| crystal | symmetry | method | result |
|---|---|---|---|
| tetragonal GaNi₅Zn₂ | I4/mmm | r2SCAN meta-GGA | Ga 4p orbital occupancy per atom 2.7; centroid of the occupied Ga 4p PDOS (E_F = 0) -4.26 eV |
| rhombohedral Mn₂NRh | R3̄m | r2SCAN meta-GGA | Mn 3d orbital occupancy per atom 5.4; centroid of the occupied Mn 3d PDOS (E_F = 0) -3.44 eV; Rh 4d orbital occupancy per atom 8.4; centroid of the occupied Rh 4d PDOS (E_F = 0) -2.69 eV; N 2p orbital occupancy per atom 4.4; centroid of the occupied N 2p PDOS (E_F = 0) -5.54 eV |
| monoclinic AlCd₂O₆Ta | P2₁/c | r2SCAN meta-GGA | Cd 4d orbital occupancy per atom 9.9; occupied Cd 4d band centre relative to the VBM -6.55 eV; Al 3p orbital occupancy per atom 0.7; occupied Al 3p band centre relative to the VBM -4.13 eV; Ta 5d orbital occupancy per atom 2.4; occupied Ta 5d band centre relative to the VBM -3.97 eV |
| tetragonal CuF₆PdTl₂ | I4/mmm | r2SCAN+U | Tl 6s orbital occupancy per atom 1.9; occupied Tl 6s band centre relative to the VBM -2.48 eV; Tl 6p orbital occupancy per atom 0.4; occupied Tl 6p band centre relative to the VBM -3.81 eV; Cu 3d orbital occupancy per atom 9.1; occupied Cu 3d band centre relative to the VBM -3.52 eV |
| hexagonal AlIrTh | P6̄2m | r2SCAN meta-GGA | Th 6d orbital occupancy per atom 2.8; centroid of the occupied Th 6d PDOS (E_F = 0) -2.89 eV; Th 5f orbital occupancy per atom 0.6; centroid of the occupied Th 5f PDOS (E_F = 0) -2.04 eV; Ir 5d orbital occupancy per atom 7.9; centroid of the occupied Ir 5d PDOS (E_F = 0) -2.99 eV |
| monoclinic STe₃Ti₃ | P2₁/m | r2SCAN meta-GGA | S 3p orbital occupancy per atom 4.6; centroid of the occupied S 3p PDOS (E_F = 0) -6.16 eV |
| C8H6BrNS2 | P21 | r2SCAN+rVV10 | S 3p orbital occupancy per atom 3.8; occupied S 3p band centre relative to the VBM -3.47 eV; Br 4p orbital occupancy per atom 5.0; occupied Br 4p band centre relative to the VBM -2.98 eV |
| monoclinic Rb₂S₆Sm₂U | C2/m | r2SCAN+rVV10 | Rb 4p orbital occupancy per atom 6.0; occupied Rb 4p band centre relative to the VBM -11.20 eV; Sm 5d orbital occupancy per atom 1.8; U 6d orbital occupancy per atom 2.3; U 5f orbital occupancy per atom 2.8; occupied U 5f band centre relative to the VBM -0.73 eV |
| VRh6Sb | P4/mmm | r2SCAN meta-GGA | Sb 5p orbital occupancy per atom 3.1; centroid of the occupied Sb 5p PDOS (E_F = 0) -5.14 eV |
| monoclinic Ba₆BiI₃Po₂ | C2/m | r2SCAN+rVV10 | Po 6p orbital occupancy per atom 5.4; centroid of the occupied Po 6p PDOS (E_F = 0) -3.39 eV; I 5p orbital occupancy per atom 5.7; centroid of the occupied I 5p PDOS (E_F = 0) -5.56 eV |
| hexagonal GeSnSr | P6₃/mmc | r2SCAN meta-GGA | Sn 5s orbital occupancy per atom 1.5; centroid of the occupied Sn 5s PDOS (E_F = 0) -8.01 eV; Sn 5p orbital occupancy per atom 3.0; centroid of the occupied Sn 5p PDOS (E_F = 0) -3.33 eV; Ge 4s orbital occupancy per atom 1.5; centroid of the occupied Ge 4s PDOS (E_F = 0) -9.06 eV |
| BaAu2In2 | C2/m | r2SCAN meta-GGA | In 5p orbital occupancy per atom 2.4; centroid of the occupied In 5p PDOS (E_F = 0) -2.71 eV |
| monoclinic Br₁₂Ni₅Pd | C2/m | r2SCAN+U+rVV10 | Ni 3d orbital occupancy per atom 8.3; occupied Ni 3d band centre relative to the VBM -4.11 eV; Pd 4d orbital occupancy per atom 8.8; occupied Pd 4d band centre relative to the VBM -2.54 eV; Br 4p orbital occupancy per atom 5.5; occupied Br 4p band centre relative to the VBM -2.86 eV |
| monoclinic As₂Cs₂O₇Sr | C2/c | r2SCAN meta-GGA | O 2p orbital occupancy per atom 5.1; occupied O 2p band centre relative to the VBM -1.60 eV |
| NbSi | P213 | r2SCAN meta-GGA | Nb 4d orbital occupancy per atom 4.3; centroid of the occupied Nb 4d PDOS (E_F = 0) -2.29 eV; Si 3p orbital occupancy per atom 2.7; centroid of the occupied Si 3p PDOS (E_F = 0) -2.99 eV |
| orthorhombic O₆UY₂ | Immm | r2SCAN meta-GGA | Y 4d orbital occupancy per atom 1.1; occupied Y 4d band centre relative to the VBM -2.80 eV; U 6d orbital occupancy per atom 1.5; occupied U 6d band centre relative to the VBM -3.70 eV; U 5f orbital occupancy per atom 2.4; occupied U 5f band centre relative to the VBM -1.90 eV |
| tetragonal InLa₅Se₈ | I4̄ | r2SCAN+rVV10 | Se 4p orbital occupancy per atom 4.5; occupied Se 4p band centre relative to the VBM -2.88 eV |
| monoclinic FO₁₀Rb₂ScSi₄ | P2₁/m | r2SCAN meta-GGA | Rb 4p orbital occupancy per atom 6.0; occupied Rb 4p band centre relative to the VBM -8.05 eV; Sc 3d orbital occupancy per atom 1.1; occupied Sc 3d band centre relative to the VBM -2.48 eV; Si 3p orbital occupancy per atom 0.9; occupied Si 3p band centre relative to the VBM -4.47 eV |
| orthorhombic Ba₄CuSi₂₀Zn₂ | Ama2 | r2SCAN meta-GGA | Si 3p orbital occupancy per atom 3.1; centroid of the occupied Si 3p PDOS (E_F = 0) -4.00 eV |
| tetragonal AuGa₄Y₅ | P4/mmm | r2SCAN meta-GGA | Ga 4p orbital occupancy per atom 2.2; centroid of the occupied Ga 4p PDOS (E_F = 0) -2.19 eV |
| orthorhombic As₃Sb | Pmm2 | r2SCAN meta-GGA | As 4p orbital occupancy per atom 3.3; centroid of the occupied As 4p PDOS (E_F = 0) -3.73 eV |
| orthorhombic CsO₆TeU | Imma | r2SCAN meta-GGA | Te 5s orbital occupancy per atom 0.6; occupied Te 5s band centre relative to the VBM -10.96 eV; Te 5p orbital occupancy per atom 1.2; occupied Te 5p band centre relative to the VBM -7.01 eV; O 2p orbital occupancy per atom 4.8; occupied O 2p band centre relative to the VBM -3.81 eV |
| Ca2P | I4/mmm | r2SCAN+rVV10 | P 3p orbital occupancy per atom 5.0; centroid of the occupied P 3p PDOS (E_F = 0) -2.79 eV |
| orthorhombic Pa₂Pb₂Se₇ | Imm2 | r2SCAN+rVV10 | Se 4p orbital occupancy per atom 4.3; occupied Se 4p band centre relative to the VBM -2.66 eV |
| orthorhombic Nb₅Ru₆V | Immm | r2SCAN meta-GGA | Nb 4d orbital occupancy per atom 4.1; centroid of the occupied Nb 4d PDOS (E_F = 0) -2.77 eV; V 3d orbital occupancy per atom 3.7; centroid of the occupied V 3d PDOS (E_F = 0) -2.69 eV; Ru 4d orbital occupancy per atom 7.3; centroid of the occupied Ru 4d PDOS (E_F = 0) -2.87 eV |
| cubic F₆GeIn₂ | Fm3̄m | r2SCAN meta-GGA | In 5s orbital occupancy per atom 1.9; occupied In 5s band centre relative to the VBM -0.84 eV; In 5p orbital occupancy per atom 0.4; occupied In 5p band centre relative to the VBM -3.87 eV; Ge 4s orbital occupancy per atom 0.5; occupied Ge 4s band centre relative to the VBM -8.59 eV |
| hexagonal H₉Na₂Tc | P6̄2m | r2SCAN meta-GGA | Tc 4d orbital occupancy per atom 6.2; occupied Tc 4d band centre relative to the VBM -1.72 eV; H 1s orbital occupancy per atom 1.2; occupied H 1s band centre relative to the VBM -1.74 eV |
| tetragonal Pt₆TaV | P4/mmm | r2SCAN meta-GGA | Ta 5d orbital occupancy per atom 3.8; centroid of the occupied Ta 5d PDOS (E_F = 0) -4.47 eV; V 3d orbital occupancy per atom 3.7; centroid of the occupied V 3d PDOS (E_F = 0) -2.16 eV; Pt 5d orbital occupancy per atom 8.9; centroid of the occupied Pt 5d PDOS (E_F = 0) -4.13 eV |
| RbAcTe2O8 | C2/m | r2SCAN meta-GGA | Rb 4p orbital occupancy per atom 6.0; occupied Rb 4p band centre relative to the VBM -8.52 eV; Ac 6d orbital occupancy per atom 1.0; occupied Ac 6d band centre relative to the VBM -2.69 eV; Ac 5f orbital occupancy per atom 0.4; occupied Ac 5f band centre relative to the VBM -2.00 eV |
| orthorhombic BaBiClO₆Se₂ | Cmc2₁ | r2SCAN meta-GGA | Ba 5p orbital occupancy per atom 6.0; occupied Ba 5p band centre relative to the VBM -10.38 eV; Bi 6s orbital occupancy per atom 1.9; occupied Bi 6s band centre relative to the VBM -8.16 eV; Bi 6p orbital occupancy per atom 1.3; occupied Bi 6p band centre relative to the VBM -3.67 eV |
| tetragonal H₂O₅Pa₂Rb₃ | I4/mmm | r2SCAN meta-GGA | O 2p orbital occupancy per atom 4.7; centroid of the occupied O 2p PDOS (E_F = 0) -5.20 eV; H 1s orbital occupancy per atom 1.4; centroid of the occupied H 1s PDOS (E_F = 0) -3.84 eV |
| monoclinic As₂SeTeY₄ | P2/m | r2SCAN+rVV10 | Y 4d orbital occupancy per atom 2.1; As 4s orbital occupancy per atom 1.5; centroid of the occupied As 4s PDOS (E_F = 0) -11.46 eV; As 4p orbital occupancy per atom 3.9; centroid of the occupied As 4p PDOS (E_F = 0) -3.36 eV; Te 5s orbital occupancy per atom 1.6 |